DFT results

double perovskite barium magnesium tungstate, La_Ba center by r2SCAN with HSE06 band edges (remark: further charges may be stable) → unpaired-electron count n_unp at a net charge of +1 0.00, unpaired-electron count n_unp at a net charge of 0 1
monoclinic CaAgSe2O6 (C2/c) by r2SCAN → total magnetic moment per atom 0.0 μB/atom
orthorhombic CoGe2 (cobalt digermanide) (Cmce), +5.4% [001]/[100] shear strain by PBEsol+DMFT → maximum long-time d-shell magnetic moment in the paramagnetic phase 0.080 μ_B, highest instantaneous on-site magnetic moment of the d electrons 1.351 μ_B, quasiparticle mass renormalization 1.231
Ba2CN2Br2 (C2/m), -1% biaxial strain in the (001) plane by r2SCAN → longest center-to-vertex distance in the Br coordination polyhedron 4.028 Å, lattice strain Δd/d_0 of the (001) planes 1.608 %
PbGaPuO5 (C2/c) by r2SCAN shifted to the HSE06 gap → n(0) 2.20, ion-clamped dielectric constant 4.82, real part of the complex refractive index at 589 nm 2.33, static electronic birefringence 0.049, birefringence Δn at 589 nm 0.100, lowest photon energy with direct absorption coefficient α_dir ≥ 1 μm⁻¹ 2.33 eV
monoclinic GaZnCuSe3 (Cm), evaluated at temperature T = 600 K by r2SCAN → intragranular κ_lat along the a axis (grain size 100 nm) 2.1 W/mK, lattice thermal conductivity along the b axis within a single 100 nm grain 2.4 W/mK, grain-interior phonon thermal conductivity parallel to c at 100 nm grain size 1.9 W/mK
rhombohedral ordered Ga0.5Al0.5Sb (R3m), C_Sb center, crystallographic site 3a located at 0, 0, 0.12 by HSE06 → (0/-) acceptor level above the valence band 0.03 eV, (0/-) acceptor level below the conduction band 1.02 eV
rhombohedral Bi2OF4 (R-3m), (0001) surface plane by r2SCAN+rVV10 → surface ionisation energy 6.6 eV